Calculated properties

Crystal; Symmetry; Case; Method; Remark; Result
rhombohedral InMg₂O₆Sb; R3; -2% uniaxial strain along [0001]; HSE06+BSE; -; "reflectance at 589 nm 11.04 %; index of refraction at 589 nm 1.995"
hexagonal Cu₂Pd₃Sr; P6/mmm; -; DFT-r2SCAN; -; "shear elastic modulus 50.2 GPa; modulus of elasticity in tension 131 GPa; transverse contraction ratio 0.31; density ρ 8.48 g/cm3; bulk modulus −V(∂P/∂V) 113 GPa; universal anisotropy index A^U 0.05"
palmierite-type Ba₃V₂O₈(01-12) contacted by tetragonal MoSi₂(001); -; -; r2SCAN+rVV10 with HSE06 band edges; this method failed a lab check: a barrier's change between two metals on one substrate; "n-type barrier height 1.21 eV; p-type barrier height 4.13 eV"
trigonal ordered Na₀.₅Li₀.₅NbS₂; P-3m1; -; PET-OMAD-S (machine-learned potential); -; "elastic tensor component C44 43.99 GPa; ν_VRH 0.238; longitudinal sound velocity v_l (polycrystalline) 5.784 km/s; polycrystalline shear wave velocity 3.390 km/s; elastic-constant Debye temperature T_D 440.0 K"